Calculated properties

In₃PAsSb (C222)
functional: HSE06 hybrid DFT
cell volume V (Z = 4): 709.5 Å³